DFT results

When samarium monosulphide (#225) is calculated with PBEsol (remark: other calculations of this phase find no net moment), the total spin moment per formula unit is 5.85 μB. When HgIn2O4 (Fd-3m) is calculated with r2SCAN+rVV10, the total magnetic moment is 0.00 μB per formula unit. When B2 AuZn (#221) is calculated with r²SCAN, the magnetic moment is 0.00 μB per formula unit. We ran HISS on Co2FeGa (Fm-3m) and found that its magnetic moment per formula unit is 5.95 μB. We ran HSE06 on Ba2SrWO6 (#12) and found that its total magnetic moment is 0.00 μB per formula unit. We ran r²SCAN on Sc4Pd2In5 (Pbam) and found that its total magnetic moment is 0.00 μB per formula unit. When beta-Mn-type Mo3Al2C is calculated with r²SCAN, the total spin moment is 0.00 μB per formula unit. When Bi2Zn2Mn3In4Te7Se (Pmm2) is calculated with r2SCAN+rVV10 (remark: the magnetic order is undecided), the magnetic moment is 0.00 μB per formula unit.